Within HSE06, Hg2Mn3MgTe6 (space group C2) is found to have a net moment of 1.25 μB per atom. hexagonal chromium monohydride was studied in r2SCAN+D4 (remark: in its own antiferromagnetic order), where its net moment equals 0.00 μB per atom. Within optB88-vdW, beta-oxygen is found to have a net moment of 1.00 μB per atom. FeCo2Si (space group Fm-3m) (uniaxial strain ∥ [111]: +1.5%) was studied in PBEsol, where its net moment equals 1.30 μB per atom. Experimentally, unstrained FeCo2Si (Fm-3m) has a saturation moment per atom of 1.49 μB (bulk). Hf3TlS6 (space group P-3m1) was studied in r2SCAN, where its net moment equals 0.00 μB per atom. tongbaite (chrome carbide) was studied in r2SCAN+D4 (remark: in its own antiferromagnetic order), where its net moment equals 0.00 μB per atom. Within HSE06, Fe3InSn2 (space group P6/mmm) (remark: not the ground state) is found to have a net moment of 1.35 μB per atom. HoH2O2Cl (space group P21/m) was studied in HLE17, where its net moment equals 0.67 μB per atom. Pt7V (space group Fm-3m) (at 2 GPa) was studied in r2SCAN (remark: doubtful), where its net moment equals 0.21 μB per atom. Within r2SCAN, IrLa2Ba (space group R-3m) is found to have a net moment of 0.00 μB per atom. Mo2Ca3O9 (space group C2/c) was studied in HSE06, where its net moment equals 0.00 μB per atom. Within WC, AlPdRuMn (space group F-43m) (fixed MnRuNiAl cell) is found to have a net moment of 0.99 μB per atom. Within r2SCAN+U+rVV10, TiAlSe3 (space group P212121) (remark: the magnetic order is undecided) is found to have a net moment of 0.00 μB per atom. Ni2Li6RbN3 (space group R-3m) was studied in r2SCAN, where its net moment equals 0.00 μB per atom. Within r2SCAN, CsPu3F9 (space group Amm2) is found to have a net moment of 1.23 μB per atom. Within r2SCAN+rVV10, CuNbSe2 (space group Pbca) is found to have a net moment of 0.00 μB per atom. BaTi3Ga5 (space group P21/m) was studied in r2SCAN (remark: the magnetic order is undecided), where its net moment equals 0.05 μB per atom. RhNi3Co2 (space group C2/m) was studied in r2SCAN, where its net moment equals 1.17 μB per atom. Within LDA, L10 GaMn (uniaxial strain ∥ [110]: +2%) (remark: not the ground state) is found to have a net moment of 0.00 μB per atom. ordered Y3In1.5Al0.5 (space group P21/m) was studied in r2SCAN, where its net moment equals 0.00 μB per atom. UIn2NaI6 (space group R3) was studied in r2SCAN+U, where its net moment equals 0.30 μB per atom. VK2Cl6 (space group Immm) was studied in r2SCAN+U+rVV10, where its net moment equals 0.11 μB per atom. Within r2SCAN+U, VYO3 (space group P63mc) (remark: the magnetic order is undecided) is found to have a net moment of 0.00 μB per atom. Within r2SCAN+rVV10, Ta7S12 (space group P-31m) (remark: the magnetic order is undecided) is found to have a net moment of 0.00 μB per atom. V2MgO3 (space group Immm) was studied in r2SCAN+U, where its net moment equals 0.00 μB per atom. Within r2SCAN+U, alpha-nickel molybdate (space group C2/m) (remark: the magnetic order is undecided) is found to have a net moment of 0.33 μB per atom. Pt4Cr (space group I4/m) was studied in optB88-vdW (remark: not the ground state), where its net moment equals 0.34 μB per atom. Within r2SCAN, Ti5Re11 (space group Pm-3m) is found to have a net moment of 0.00 μB per atom. RhCuKF6 (space group Imma) was studied in r2SCAN+U, where its net moment equals 0.00 μB per atom. Mo3B2 (space group P4/mbm) was studied in r2SCAN, where its net moment equals 0.00 μB per atom. Within r2SCAN+U, PtCuY2Ba2O8 (space group Pnma) is found to have a net moment of 0.00 μB per atom. MgNi6Ga (space group P4/mmm) was studied in PBEsol, where its net moment equals 0.25 μB per atom.